Simulation summary

Within BLYP, MnNi2Ga (P4/mmm, No. 123) is found to have a magnetic moment of 4.38 μB per formula unit.

Within r2SCAN+rVV10, Rb2TiF5 (P4/mmm, No. 123) (remark: the magnetic order is undecided) is found to have a magnetic moment of 1.00 μB per formula unit.